First-principles data

Compound & Symmetry & Method & Remark & Result \\
\hline
La2ZnNiS6 & P-1 & r2SCAN+rVV10 & - & unit-cell volume 405.2 Å³; number of formula units Z 2 \\
B3 calcia & - & mBEEF & - & unit-cell volume (8 atoms) 147.2 Å³ \\
trigonal NiCu$_{2}$Be$_{3}$ & P$\bar{3}$m1, no. 164 & r²SCAN & - & unit-cell volume 55.62 Å³; number of atoms in the cell 6 \\
tetragonal Zr$_{2}$AgCu & P4/mmm, no. 123 & HSE & - & unit-cell volume 74.22 Å³; number of atoms in the cell 4 \\
cubic AuGaSn & F$\bar{4}$3m, no. 216 & GGA-PBEsol & - & unit-cell volume (Z = 4) 261.9 Å³ \\
orthorhombic Mg$_{2}$Au$_{3}$Zn$_{5}$ & Cmc2$_{1}$, no. 36 & r²SCAN & - & unit-cell volume 673.2 Å³; number of atoms in the cell 40; volume per atom 16.83 Å³ \\
CaLaPtGe & Amm2 & r²SCAN & - & unit-cell volume (Z = 2) 201.3 Å³ \\
cubic TiTa$_{2}$ & Fd$\bar{3}$m, no. 227 & r²SCAN & doubtful & unit-cell volume (Z = 8) 456.0 Å³ \\
monoclinic Ta$_{2}$Nb$_{2}$Si$_{3}$Ge & Pm, no. 6 & GGA-PBEsol & - & unit-cell volume (8 atoms) 127.1 Å³ \\
IrGe & Pnma & r²SCAN & - & unit-cell volume (8 atoms) 125.1 Å³ \\
monoclinic Ba$_{2}$Pt$_{2}$Au$_{2}$BiAsSb$_{2}$ & Pm, no. 6 & SOGGA11 & - & unit-cell volume (Z = 1) 251.3 Å³ \\
tetragonal Mn$_{2}$Ni$_{3}$Sb$_{2}$ & P$\bar{4}$m2, no. 115 & r²SCAN & - & unit-cell volume (7 atoms) 106.2 Å³; volume per atom 15.17 Å³ \\